Computed values

At the r²SCAN with HSE06 band edges level, silicon on the gallium site in BiGaIr2S6 [#11] (in the growth limit that most favours this defect) shows a defect formation energy at mid-gap of 0.64 eV.
According to MACE-MPA-0 (machine-learned potential), Lu$_3$As$_2$Bi [No. 164] has a volume per atom of 25.1 Å³ per atom.
According to DFT-r2SCAN, double perovskite NaCa$_2$IO$_6$ has a largest phonon frequency in the Brillouin zone of 756 cm-1, a highest Γ-point LO phonon wavenumber of 756 cm-1, a mean vibrational frequency of 357 cm-1, a T$_D$ derived from the average phonon frequency of 685 K, a largest gap in the phonon spectrum of 90 cm-1 and a ZPE of 66.4 meV per atom.
At the SevenNet-0+D3(BJ) (machine-learned potential) level, SrCaI$_4$ [No. 10] ((100)-plane biaxial strain: +2%, cell clamped out of plane) shows a frequency of the lowest Γ-point optical mode (negative values denote imaginary frequencies) of 27.17 cm-1.
According to r²SCAN with HSE06's shift, amorphous Al81Hf19 oxynitride with 9% N (remark: a learned potential made the glass) has a calculated band gap energy by the Tauc method of 5.09 eV and an index of refraction (n) for 633 nm light of 1.816.
At the DFT-r2SCAN level, sodalite-type Na$_4$Ga$_3$Ge$_3$O$_{12}$Cl shows an rms vibrational amplitude of sodium along a single axis at T = 0 K of 0.068 Å, an rms vibrational amplitude of gallium along a single axis at T = 0 K of 0.040 Å, an rms vibrational amplitude of germanium along a single axis at T = 0 K of 0.038 Å, an rms vibrational amplitude of oxygen along a single axis at T = 0 K of 0.062 Å and an rms vibrational amplitude of chlorine along a single axis at T = 0 K of 0.066 Å.
According to r²SCAN+rVV10 with HSE06 band edges, Si vacancy in Ba13Sn8Si6As22 [I-42m] (site 4d at 0 0.5 0.25) (remark: further charges may be stable) has a ZPL energy for electron capture by the -1 charge state of 0.72 eV.
At the PBE0 level, the aluminum-lanthanum pair (Al$_{Hf}$–La$_{Hf}$) in HfZrO$_4$ [No. 7] (ordered alloy) (remark: the host may rearrange around Al_Hf–La_Hf(0)) shows a pairing energy for (Al$_{Hf}$-La$_{Hf}$)$^{0}$ formed from Al$_{Hf}^{0}$ + La$_{Hf}^{0}$ (energy released on pairing) of 1.60 eV.
At the DFT-r2SCAN level, PdCuSn4 [P4/mmm] (+1.5% uniaxial strain along [001], other dimensions held) shows an electronic density of states near the Fermi level (within about 0.2 eV) of 0.324 states/eV per atom, a strain energy per atom of 1.672 meV per atom and an axial stress under uniaxial loading (tensile positive) of 1.608 GPa.
According to DFT-PBEsol, Au$_2$AgZn [No. 123] (at a pressure of 3 GPa) has a volume per atom of 15.7 Å³ per atom.
At the r²SCAN+U level, NaMnSi2O6 [C2/c] shows a calculated a$_V$ (lowest direct gap) of -3.01 eV, a volume dependence of the magnetic moment, ∂ln m/∂ln V of 0.14 and a hydrostatic bulk modulus of 128 GPa.
At the OFR2 level, La$_2$Pd$_4$InSi$_3$ [No. 115] shows an electronic density of states near the Fermi level (within about 0.4 eV) of 0.565 states/eV per atom.
At the r²SCAN+rVV10 level, La4P2TeS [P2/m] shows a stiffness matrix element C$_{46}$ of 24.0 GPa.
According to DFT-r2SCAN, LaPdSiN [No. 129] has a free-carrier plasma energy without interband screening of 3.97 eV, a lowest of the three principal unscreened plasma energies of 3.53 eV, a lowest plasmon frequency of 12.03 eV, a solar absorptance α$_s$ (opaque) of 57 %, a daylight transmittance of a 10 nm film of 53 % and a width of the hyperbolic region of 0.00 eV.
At the r²SCAN+rVV10 shifted to the HSE06 gap level, Cs2AgLuBr6 [Fm-3m] shows a n$_∞$ of 1.86, an ε$_{inf}$ of 3.47, an optical constant n at 589 nm of 1.91, an Abbe no. of 29, a direct absorption edge (α = 1 μm⁻¹) of 4.83 eV and a calculated onset–gap separation (E$_{onset}$ − E$_{gap}$) of 0.46 eV.
According to DFT-r2SCAN, Mg$_3$Ta$_2$O$_8$ [No. 15] (for T = 600 K) has a third- to second-order force ratio F$_3$/F$_2$ in percent at classical thermal displacements of 22, a four-phonon percentage of the total scattering rate of heat-carrying phonons of 11 and a tunnelling contribution as a percentage of thermal conductivity of 28.
At the r²SCAN+U level, AcMnAsO$_6$ [No. 149] shows an unsigned on-site spin magnetic moment (Mn, w/ SOC) of 2.61 μ_B.
According to DFT-r2SCAN, BaPdAgIn [R3m] has an average Bader charge of Ba of 1.27 e, an average Bader charge of Pd of -0.87 e, an average Bader charge of Ag of -0.52 e and an average Bader charge of In of 0.12 e.
According to DFT-r2SCAN, a neutral silver-site vacancy (V$_{Ag}$) in Ag$_2$GeTe$_2$S [No. 36] has a change in net magnetic moment per vacancy of 0.00 μ_B.
At the DFT-r2SCAN level, Th$_6$Mg$_{23}$ [No. 225] shows a Th 6d partial density of states at the Fermi level per eV per Th atom of 1.59 and a Th 5f partial density of states at the Fermi level per eV per Th atom of 0.37.
At the r²SCAN+rVV10 level, CsSrScBr6 [P-31c] shows an E$_f$ of -2.11 eV atom⁻¹.
According to DFT-r2SCAN, Sc$_2$ZnAl$_9$ [No. 123] (remark: metallic, and in good metals electrons carry most of the heat) has a B/G ratio of 2.52, a speed of longitudinal sound waves of 6.49 km s⁻¹, a transverse acoustic velocity of 3.31 km s⁻¹, a Debye velocity of 3.70 km s⁻¹, a Debye temperature (Θ$_D$) of 431 K and a minimum phonon thermal conductivity of 1.1 W/(m·K).
At the DFT-r2SCAN level, La$_2$ScSi$_2$ [No. 127] shows a magnetic moment per atom of 0.09 μB/atom.
According to r²SCAN+U shifted to the HSE06 gap, K3Ra2UO6 [C2/m] has a refractive index (589 nm, nearly ⊥ ab plane) of 1.83, an index of refraction at 4° to the a-axis for a wavelength of 589 nm of 1.89 and a refractive index at 589 nm for light polarized along b of 1.89.